DFT results

a film of hexagonal Mg(10-11) on orthorhombic YF3(010) was studied in r²SCAN+rVV10 (remark: this method failed a lab check: work of separation), where its separation work equals 0.328 J/m². a film of rhombohedral BaSiF6(10-10) on ferroelectric orthorhombic ZrO2(100) was studied in r²SCAN+rVV10, where its separation work equals 0.60 J/m², its minimum atom–atom distance between film and substrate equals 2.38 angstrom and its interface dipole equals -0.47 eV.